Cu₄ScSi₂ [#166] was studied in r²SCAN, where its absorption of a small sphere in water (400 to 700 nm) equals 21 μm²/μm³ and its absorption of a small sphere in water (700 to 1350 nm) equals 5.4 μm²/μm³.
Within r²SCAN, NbBaF₆ [#166] is found to have an energy above hull of 94 meV/atom, a cohesive energy of 5.33 eV/atom and a density of 2.99 g/cm³.
VCo [#221] (-1% uniaxial strain along [110]) was studied in LAK, where its net moment equals 0.99 μB/atom.
Within HSE06+D3(BJ), Ga₂Se₂S [#8] (-3% biaxial strain in the (100) plane) is found to have a computed band gap of 1.83 eV.
Within r²SCAN, Ga₃AuY₃ [#12] is found to have an elastic constant (C44) of 63.2 GPa, an elastic constant (C55) of 48.9 GPa, an elastic constant (C66) of 49.9 GPa, an elastic constant (C15) of -0.3 GPa, an elastic constant (C25) of 8.2 GPa and an elastic constant (C35) of 4.7 GPa.
Within r²SCAN, Rh₃Ru₃V₂ [#47] is found to have a permittivity at 633 nm (ε1) of -6.5 and a permittivity at 633 nm (ε2) of 57.
Within r2SCAN+U, a disordered solid solution of (V₀.₇₅Cr₀.₂₅)₂WO₆ [#136] is found to have a mixing energy of -0.6 meV/atom, an interaction parameter of -0.015 eV per shared site, a density of 6.66 g/cm³ and a volume above Vegard's law of 0.0 %.
Within r²SCAN, a substitutional Fe impurity at the Nb site in a sheet of niobium ditelluride (NbTe₂) (1 in 12) is found to have a lattice constant a of 3.712 Å, a height between the outermost atoms of 3.677 Å, a mean distance from the doped site to its 6 nearest neighbours of 2.682 Å and a change in area per atom of -0.026 %.
Cu2SiO3 [Cmc21] (-1.6% biaxial strain in the (100) plane) was studied in r2SCAN+D3(BJ), where its energy relative to the unstrained cell equals 2.943 meV/atom and its mean in-plane stress, positive in tension equals -2.027 GPa.
ZnK₃F₆ [#2] was studied in r²SCAN, where its site moments (Zn) equals 0.31 μB.
Within r²SCAN, Cu₂CaS₂ [#141] is found to have a bulk modulus of 50 GPa.
Within r²SCAN, CuMgP [#62] is found to have an energy above hull of 0.0 meV/atom, a cohesive energy of 3.51 eV/atom and a density of 4.48 g/cm³.